{"formula": "ZnWN2", "sg": "P63/mmc, #194", "xc": "HSE06", "signed distance to the hull of all other phases (positive above) [meV/atom]": 18}